Computed values

Crystal  Space group  Theory  Total magnetic moment [μB per formula unit]
Nb<sub>2</sub>KO<sub>4</sub>  Pmmn, orthorhombic  PBEsol  0.00